First-principles data

Tl₂LaAcTe₃Se [C2/m], Cm order with 42% unlike pairs; DFT-PBEsol; theoretical electronic band gap: 1.04 eV
C14 Cr₂Ti [P6₃/mmc]; DFT-r2SCAN; bare plasma frequency ω_pl: 3.64 eV; root mean square (RMS) electron velocity on the Fermi surface: 3.55 ×10⁵ m/s; ρ·λ: 13.7 ×10⁻¹⁶ Ω m²; smallest principal plasma frequency: 3.42 eV; maximum plasma frequency: 3.75 eV; resistivity × MFP along the best axis: 13.6 ×10⁻¹⁶ Ω m²
Ga₂CuAgO₄ [P6̄m2], at 4.5 GPa; RS-DDH; theoretical minimum vertical band gap: 3.406 eV
Ag₅PTe₂S₄ [Amm2]; DFT-r2SCAN; bare plasma frequency ω_pl: 0.77 eV; root mean square (RMS) electron velocity on the Fermi surface: 4.30 ×10⁵ m/s; ρ·λ: 463 ×10⁻¹⁶ Ω m²; smallest principal plasma frequency: 0.13 eV; maximum plasma frequency: 1.29 eV; resistivity × MFP along the best axis: 183 ×10⁻¹⁶ Ω m²
Al₃PdNi₂Zr₃ (0001) [P6̄2m], outermost layer Ni₂Al₃, subsurface Zr₃Pd; DFT-r2SCAN; workfunction: 4.29 eV
double perovskite barium indium niobate, O-site F (FO), in the growth that favours it most; r²SCAN with HSE06 band edges (remark: further charges may be stable); charge-state +1 formation energy (E_F at the VB maximum): -2.50 eV; charge-state 0 formation energy (E_F at the VB maximum): 1.66 eV
Cu2Au5Zn [I4/mmm]; DFT-r2SCAN; density of states at the Fermi level: 0.29 per eV per atom
KAg₃CdC₆N₆ [P312]; DFT-r2SCAN; convex hull distance ΔE_hull: 311 meV/atom; atomization energy per atom: 4.79 eV/atom; mass per unit volume: 3.10 g/cm^3
cubic perovskite MoPbO₃ [Pm3̄m]; WC; density of electronic states g(E) within roughly 0.4 eV on either side of the Fermi level: 0.423 states/eV per atom
apatite-type Mn₃Ba₅O₁₂F (101̄1), outermost layer half a layer of O, subsurface Ba, half a layer of O and O, from the bulk band edges; r²SCAN+U; surface electron affinity (EA): 2.36 eV
MgZn₂As₂O₈ [P2₁/c], Mg-site Al (AlMg); r²SCAN with HSE06 band edges (remark: further charges may be stable); number of unpaired electrons per defect of charge +1: 0.00; number of unpaired electrons per defect of charge 0: 1
GaAgLa₂ [P4/mmm]; DFT-r2SCAN; ε_2 at 3 eV excluding the intraband (Drude) term: 9.4; ε_2 at 5 eV excluding the intraband (Drude) term: 6.9
dipotassium ditelluride (112̄0) [P6₃/mmc], 13.9 Å film; DFT-r2SCAN; surface electron affinity (EA): 2.97 eV
ZrP₅ [P2₁/m]; DFT-r2SCAN; average Bader volume of Zr: 14.8 Å^3; average Bader volume of P: 18.8 Å^3
In₂Cd₂AuRh [P4/mmm]; DFT-PBEsol; density of electronic states g(E) within roughly 0.4 eV on either side of the Fermi level: 0.464 states/eV per atom
dimolybdenum nitride [P4₂/mnm], on the lattice of V2N; DFT-HSE06; density of electronic states g(E) within roughly 0.2 eV on either side of the Fermi level: 0.402 states/eV per atom